Simulation summary

formula	space group	method	remark	total magnetic moment per formula unit [μB]
NaScPuCl$_6$	P$\bar{3}$1c	r2SCAN+rVV10	-	6.00
dwornikite (NiSO$_4$·H$_2$O)	-	rev-vdW-DF2	in its own antiferromagnetic order	0.00
Co2Cu3In5	P3m1	PBEsol	doubtful; another spin order may be lower	1.35
CuCo2MnGe2	P-3m1	PBEsol	another spin order may be lower	3.58